Simulation summary

Compound	Symmetry	System	Functional	Remark	Result
Ba3Rh7Si2	R-3m	-	r2SCAN meta-GGA	-	Ba 5p orbital occupancy per atom 5.9; occupied Ba 5p band centre relative to EF -13.19 eV; Rh 4d orbital occupancy per atom 8.6; occupied Rh 4d band centre relative to EF -2.16 eV; Si 3p orbital occupancy per atom 2.6; occupied Si 3p band centre relative to EF -4.17 eV
Pd7Ga	Fm-3m	-	MACE-MPA-0 (machine-learned potential)	-	polycrystalline longitudinal sound velocity 4.348 km/s; vt (polycrystal) 2.042 km/s; Debye temperature from elastic constants 275.0 K
tetragonal FSY	-	Zr replacing Y (ZrY)	HSE06 hybrid DFT	further charges may be stable	(+/0) charge transition level above the VBM 2.26 eV; (+/0) charge transition level below the CBM 0.02 eV
amorphous Sb18As8Te47Se27	-	-	r2SCAN+rVV10	a learned potential made the glass; this method failed its lab check; its conductivities tend to be low	Allen-Feldman thermal conductivity at 600 K 0.145 W m-1 K-1